Simulation summary

With Boltzmann equation in r2SCAN, with Zn's mass set to 24.3, we obtain for Mg$_{2}$ZnO$_{3}$ (space group P$\bar{3}$m1) (temperature: 300, mass of: Zn, mass: 24.3) a share of the lattice thermal conductivity that is tunnelling between modes at 300 K by the Boltzmann equation in r2SCAN, with one element's mass changed of 2.87 %, a share of the heat-carrying phonons' scattering that is by four-phonon collisions at 300 K by the Boltzmann equation in r2SCAN, with one element's mass changed of 11.8 %, a free path beyond which half of the heat is carried at 300 K by the Boltzmann equation in r2SCAN, with one element's mass changed of 20.5 nm, a lattice thermal conductivity along a at 300 K by the Boltzmann equation in r2SCAN, with one element's mass changed of 25.34 W/(m K), a lattice thermal conductivity along b at 300 K by the Boltzmann equation in r2SCAN, with one element's mass changed of 25.34 W/(m K) and a lattice thermal conductivity along c at 300 K by the Boltzmann equation in r2SCAN, with one element's mass changed of 20.92 W/(m K).